- Bi2GaBaLi (I-4m2): LDA unit cell volume (Z = 2) 284.1 Å³
- ZrReS2Se2 (P-6m2): rev-vdW-DF2 unit cell volume 127.7 Å³, number of atoms in the cell 6